[r²SCAN+U] FeOF (iron(III) oxyfluoride) (#14): energy above hull = 10 meV/atom, density = 4.52 g/cm³ [observed: FeOF (rutile, P42/mnm): density = 4.55 g/cm³ (single crystal, X-ray density, X-ray cell)]